Computed values

r2SCAN run on Cd6In5 in P4/mmm finished: volume of the unit cell = 270.7 Å³, number of atoms in the cell = 11, volume per atom = 24.61 Å³
PBEsol run on hexagonal Ti6CoS2 in P-62m, no. 189 finished: cell volume = 125.8 Å³, number of atoms in the cell = 9
B1WC run on orthorhombic Ag2CdGeS2Se2 in Fmm2, no. 42 finished: unit-cell volume (32 atoms) = 762.9 Å³
B1WC run on orthorhombic SnPbSSe in Pmmn, no. 59 finished: unit cell volume (Z = 2) = 207.4 Å³